We ran PBE+U on MnSr₂As₂O₉ in C2/c and found that its max. atomic spin moment ms is 3.190 μ_B.